Sr2NiCuAl4 (Amm2, No. 38) was studied in r2SCAN, where its DOS at the Fermi level equals 0.46 per eV per atom.